crystal; space group; method; result
chalcopyrite-type ZnSiP2; -; r2SCAN; "electron Frohlich coupling 0.169; electron polaron binding 8.7 meV; electron polaron mass 0.37 m_e; hole Frohlich coupling 0.171; hole polaron binding 8.8 meV; hole polaron mass 0.36 m_e"
SrCaMgF6; P-31c, trigonal; r2SCAN; "electron Frohlich coupling 5.40; electron polaron binding 236 meV; electron polaron mass 2.8 m_e; mean longitudinal polar phonon 40 meV"
C2H5KN3O3PS2; P-1; r2SCAN+rVV10 and r2SCAN; "electron Frohlich coupling 6.65; hole Frohlich coupling 7.74; mean longitudinal polar phonon 48 meV"
CuGaSiSe4; I-4, tetragonal; r2SCAN; "electron Frohlich coupling 0.327; electron polaron binding 10 meV; electron polaron mass 0.24 m_e; mean longitudinal polar phonon 31 meV"